When GaP(110) (F-43m)/Gd2O3(110) (Ia-3) is calculated with r²SCAN+rVV10 with HSE06 band edges (remark: 4f levels left out), the VBO (GaP relative to Gd2O3) is 2.93 eV and the CBO (GaP relative to Gd2O3) is -0.25 eV.
We ran DD-RSH-CAM on N_O in antiperovskite K3OI and found that its (+/0) defect level above the top of the valence band is 2.41 eV and its donor ionization energy (+/0) is 1.83 eV.